Calculated properties

crystal; symmetry; method; remark; result
Gd6TaO12; No. 148; TM; another spin order may be lower; magnetic moment 41.00 μB/formula unit
Ni3GaTe2; No. 160; r2SCAN+rVV10; -; net magnetic moment 0.00 μB per formula unit
YAm3N4; No. 65; r2SCAN meta-GGA; -; magnetic moment 18.0 μB/formula unit
Sr2YOsO6; No. 128; r2SCAN meta-GGA; -; total spin moment 0.00 μB/formula unit
FePt2Pd6; No. 12; vdW-DF2; another spin order may be lower; magnetic moment 4.89 μB/formula unit
orthoferrite SmFeO3; Pnma; HSEsol; "in its own antiferromagnetic order; 4f moments left out"; magnetic moment 0.00 μB per formula unit
Sr2Ag2MnO2Se2; No. 139; DFT-LDA; another spin order may be lower; magnetic moment 4.35 μB/formula unit
Ti2WMoC4; No. 186; r2SCAN meta-GGA; -; net magnetic moment 0.00 μB/formula unit